Compound, Space group, Method, Remark, Result
B2 AlPt, -, PBEsol, -, conventional cell volume 28.67 Å³; number of formula units Z 1
Ga2Mg2Te5, P-3m1, r2SCAN+rVV10, -, conventional cell volume (Z = 1) 266.9 Å³
SrTiV2O8, P-3m1, r²SCAN, -, conventional cell volume 175.7 Å³; number of formula units Z 1; volume per atom 14.64 Å³
Al2LaPtSi, I4mm, PBE, -, conventional cell volume (10 atoms) 196.8 Å³
AsPPt, P213, r²SCAN, -, conventional cell volume (Z = 4) 201.8 Å³; volume per atom 16.82 Å³
Ag2PdSc, I4/mmm, r²SCAN, -, conventional cell volume (Z = 2) 136.6 Å³; volume per atom 17.07 Å³
Cs2MoO2S2, C2/c, r²SCAN, -, conventional cell volume (Z = 4) 815.3 Å³
CN3Nb2Ta2, P3m1, PET-OMat-S (machine-learned potential), -, conventional cell volume (Z = 1) 89.39 Å³
Ge2Mo5V, P-4m2, HSE06, -, conventional cell volume 115.8 Å³; number of formula units Z 1; volume per atom 14.48 Å³
LaCoSnN, P4/nmm, N12, doubtful, conventional cell volume 140.3 Å³; number of atoms in the cell 8
SeSn2Te2, Cmc21, PBEsol, -, conventional cell volume 581.2 Å³; number of formula units Z 4
Ba2Bi2S5, C2/m, AM05, -, conventional cell volume 546.3 Å³; number of formula units Z 2; volume per atom 30.35 Å³
Cu5La2Rh5, Pmmm, r²SCAN, -, conventional cell volume (12 atoms) 195.1 Å³
AlGa3O6, Cm, LDA, -, conventional cell volume 200.5 Å³; number of formula units Z 2
GeIO6Tl, P312, r²SCAN, -, conventional cell volume (Z = 1) 140.0 Å³
AgHgIS, P212121, r2SCAN+D3, -, conventional cell volume (16 atoms) 493.0 Å³
Ba2La3N3O3Sr, Cm, MACE-MPA-0+D3(BJ) (machine-learned potential), -, conventional cell volume 455.8 Å³; number of formula units Z 2
Sc6Ru4Ir, Imm2, MACE-MPA-0 (machine-learned potential), -, conventional cell volume (Z = 2) 394.7 Å³
Br3RbSn, Pm-3m, LDA, -, conventional cell volume 182.6 Å³; number of atoms in the cell 5
CdMg2Te4Zn, P-4m2, rSCAN, -, conventional cell volume 262.3 Å³; number of atoms in the cell 8; volume per atom 32.78 Å³
Cu7Ni2, P-31m, PET-OMat-S (machine-learned potential), -, conventional cell volume 103.5 Å³; number of atoms in the cell 9
Ta2VO6, Pnnm, r²SCAN, -, conventional cell volume 208.6 Å³; number of formula units Z 2
Pb3SSe2, P-3m1, LDA, -, conventional cell volume (Z = 1) 159.2 Å³
CNi2RuSc, P4/mmm, r²SCAN, -, conventional cell volume (Z = 1) 59.95 Å³; volume per atom 11.99 Å³
Ca2Ir2OS5, Amm2, PBE, -, conventional cell volume 360.2 Å³; number of atoms in the cell 20
Au3BaMg2, P4/mmm, r²SCAN, -, conventional cell volume (6 atoms) 129.3 Å³
orthorhombic perovskite H3MgNa, -, r²SCAN, -, conventional cell volume (Z = 4) 218.2 Å³; volume per atom 10.91 Å³
Sc2In2AlGaN6, Pm, MACE-MPA-0+D3(BJ) (machine-learned potential), -, conventional cell volume (12 atoms) 130.7 Å³
Na2Se3Sn, Cc, r2SCAN+rVV10, -, conventional cell volume 720.5 Å³; number of atoms in the cell 24
Ga5InP5Sb, P3m1, sX-LDA, -, conventional cell volume 265.5 Å³; number of atoms in the cell 12
PbSi5Sn2, P-42m, PBEsol, -, conventional cell volume 204.3 Å³; number of atoms in the cell 8
Ge2HfO8Zr, Pmmm, PBE, -, conventional cell volume 138.5 Å³; number of formula units Z 1